Q: What does r²SCAN give for Cs2SiF6 in Fm-3m?
A: The C11 is 29.0 GPa, the C12 is 15.3 GPa and the C44 is 7.3 GPa.